1. HfTe$_{2}$(0001)/LiAlSi(110) interface: r2SCAN+rVV10 with HSE06 band edges (remark: this method failed a lab check: a barrier's change between two metals on one substrate) electron barrier 0.45 eV, hole barrier 0.01 eV
2. Lu(0001)/BeP$_{2}$(11$\bar{1}$) interface: r2SCAN+rVV10 with HSE06 band edges (remark: this method failed a lab check: a barrier's change between two metals on one substrate) electron barrier 0.503 eV, hole barrier 1.04 eV
3. Ag(110)/TlInSe$_{2}$(100) interface, lattice match 4: r2SCAN+rVV10 with HSE06 band edges (remark: this method failed a lab check: a barrier's change between two metals on one substrate) electron barrier -0.0642 eV, hole barrier 1.01 eV
4. ZrRu$_{2}$/AlGaN$_{2}$(0001) Schottky junction: r2SCAN with HSE06 band edges (remark: this method failed its lab check) electron barrier 0.95 eV, hole barrier 3.23 eV
5. YIr$_{2}$(110)/LaRhO$_{3}$(100) interface: r2SCAN+rVV10 with HSE06 band edges (remark: this method failed a lab check: a barrier's change between two metals on one substrate) electron barrier 0.897 eV, hole barrier 1.25 eV
6. GaN/a-B$_{0.7}$Ca$_{0.3}$O$_{1.35}$ interface: r2SCAN with hybrid band edges (remark: a learned potential made the glass; this method failed a lab check: barrier for electrons) electron barrier 3.398 eV
7. tetragonal YSi$_{2}$(001)/CuAlTe$_{2}$(001) interface: r2SCAN+rVV10 with HSE06 band edges (remark: this method failed a lab check: a barrier's change between two metals on one substrate) electron barrier 1.33 eV, hole barrier 0.782 eV
8. V(100)/LaAsTe(101) interface: r2SCAN+rVV10 with HSE06 band edges (remark: this method failed a lab check: a barrier's change between two metals on one substrate) electron barrier 0.241 eV, hole barrier 0.214 eV
9. Nb$_{3}$Ge/SiGe(110) Schottky junction: r2SCAN with HSE06 band edges electron barrier 0.54 eV, hole barrier 0.50 eV
10. Ru$_{2}$Si/InAlAs$_{2}$(110) Schottky junction: r2SCAN with HSE06 band edges (remark: this method failed a lab check: a barrier's change between two contacts on one III–V crystal; this method failed a lab check: a barrier's change between two nitrides or other such compounds on Si or Ge) electron barrier 0.439 eV, hole barrier 0.922 eV
11. TiSi$_{2}$/diamond(111) Schottky junction: r2SCAN with HSE06 band edges (remark: this method failed its lab check) electron barrier 3.89 eV, hole barrier 1.40 eV
12. Mg$_{2}$La/AlGaN$_{2}$(0001) Schottky junction: r2SCAN with HSE06 band edges (remark: this method failed its lab check) electron barrier 0.31 eV, hole barrier 3.87 eV
13. 4H-SiC/a-Si$_{0.8}$Ba$_{0.2}$O$_{1.8}$ interface: r2SCAN with hybrid band edges (remark: a learned potential made the glass; this method failed a lab check: barrier for electrons) electron barrier 2.246 eV
14. Si/a-Ba$_{0.8}$La$_{0.2}$O$_{1.1}$ interface: r2SCAN with hybrid band edges (remark: a learned potential made the glass; this method failed its lab check) electron barrier 1.065 eV, hole barrier 2.023 eV
15. Pm-3m ScRh3(100) on R-3m Ba3Nb2O8(01-12): r2SCAN+rVV10 with HSE06 band edges (remark: this method failed a lab check: a barrier's change between two metals on one substrate) electron barrier 2.12 eV, hole barrier 4.07 eV
16. ZrNi$_{3}$/Ge(111) Schottky junction: r2SCAN with HSE06 band edges (remark: this method failed its lab check) electron barrier 0.40 eV, hole barrier 0.26 eV
17. Sc$_{5}$Si$_{3}$(10$\bar{1}$0)/SrTiO$_{3}$(100) interface: r2SCAN+rVV10 with HSE06 band edges (remark: this method failed a lab check: a barrier's change between two metals on one substrate) electron barrier 0.04 eV, hole barrier 3.30 eV
18. P4/mmm FePd(100) on F-43m BAs(110): r2SCAN+rVV10 with HSE06 band edges (remark: this method failed a lab check: a barrier's change between two metals on one substrate) electron barrier 1.19 eV, hole barrier 0.57 eV
19. Fm-3m Al(110) on I-42d AgInTe2(110): r2SCAN+rVV10 with HSE06 band edges (remark: this method failed a lab check: a barrier's change between two metals on one substrate) electron barrier 0.0793 eV, hole barrier 0.717 eV [expt.: Al on AgInTe2: Schottky barrier for holes 0.28 eV (ideality factor above 2.39, IPEYS)]
20. Ni(001)/diamond-structured C(111) interface: r2SCAN+rVV10 with HSE06 band edges electron barrier 3.95 eV [expt.: Ni on C (diamond): Schottky barrier for electrons 4.3 eV (film, (111) face, P-doped, oxygen-terminated surface, approximate, same for other metals)]
21. MoSi$_{2}$(001)/MgAl$_{2}$O$_{4}$(110) interface: r2SCAN+rVV10 with HSE06 band edges (remark: this method failed a lab check: a barrier's change between two metals on one substrate) electron barrier 2.96 eV, hole barrier 4.31 eV
22. TaN(10$\bar{1}$0) (P$\bar{6}$2m)/ZnTiO$_{3}$(0001) interface: r2SCAN+rVV10 with HSE06 band edges (remark: this method failed a lab check: a barrier's change between two metals on one substrate) electron barrier 0.614 eV, hole barrier 4.15 eV
23. ZrSi/InAlAs$_{2}$(001) Schottky junction: r2SCAN with HSE06 band edges (remark: this method failed a lab check: a barrier's change between two contacts on one III–V crystal; this method failed a lab check: a barrier's change between two nitrides or other such compounds on Si or Ge) electron barrier 0.54 eV, hole barrier 0.82 eV
24. SrGe/Si(110) Schottky junction: r2SCAN with HSE06 band edges electron barrier 0.54 eV, hole barrier 0.58 eV